{"formula": "PtNi3Si4", "sg": "Cmc21", "xc": "GFN1-xTB (tight binding)", "remark": "doubtful: it relaxed to a cell whose proportions differ from the given one's by over 8%", "unit cell volume (Z = 4) [Å³]": 466.9}
{"formula": "Sc2V2O7", "sg": "C2/m", "xc": "r2SCAN+D3(BJ)", "unit cell volume (22 atoms) [Å³]": 277.1}